Calculated properties

PET-OMat-S (machine-learned potential) predicts that monoclinic Mg<sub>5</sub>S<sub>2</sub>SeTe<sub>2</sub> in Cm has a conventional cell volume of 558.4 Å³ and a number of formula units Z of 2.
GGA-PBEsol predicts that rhombohedral AlScN<sub>2</sub> in R-3m has a volume of the conventional unit cell (hexagonal axes, 12 atoms) of 117.1 Å³.
r2SCANh predicts that triclinic CuGd<sub>3</sub>O<sub>6</sub> in P-1 has a volume of the conventional unit cell of 133.1 Å³ and a number of formula units Z of 1.
GGA-PBE predicts that orthorhombic InMo<sub>2</sub>Zr<sub>2</sub>Te<sub>8</sub> in Imm2 has a unit-cell volume of 754.8 Å³ and a number of formula units Z of 2.
GGA-PBEsol predicts that Nb4SeS3 in P-6m2 has a cell volume V of 126.0 Å³, a number of formula units Z of 1 and a volume per atom of 15.74 Å³.
r²SCAN gives tetragonal SnGa<sub>4</sub>Sb<sub>3</sub> in I-42m a volume of the conventional unit cell (16 atoms) of 462.1 Å³.
SevenNet-l3i5 (machine-learned potential) gives AgAcPb2Se4 in I4/mmm a unit-cell volume (Z = 2) of 469.4 Å³.
GGA-PBEsol predicts that orthorhombic AlCdAsO in Pca2<sub>1</sub> has a volume of the conventional unit cell of 298.9 Å³ and a number of formula units Z of 4.
r2SCAN+rVV10 gives monoclinic U<sub>2</sub>PaCs<sub>3</sub>As<sub>6</sub> in C2/m a unit cell volume (24 atoms) of 783.6 Å³ and a volume per atom of 32.65 Å³.
rMS-RPBEl gives tetragonal AlGaSrS<sub>4</sub> in P4/nbm a volume of the unit cell of 348.7 Å³ and a number of formula units Z of 2.
GGA-PBEsol gives tetragonal Cu<sub>2</sub>GdP<sub>2</sub> in I4/mmm a cell volume V (Z = 2) of 152.2 Å³.
r²SCAN gives orthorhombic Sn<sub>7</sub>Pb<sub>3</sub>O<sub>20</sub> in Cmmm a volume of the unit cell (Z = 2) of 761.4 Å³.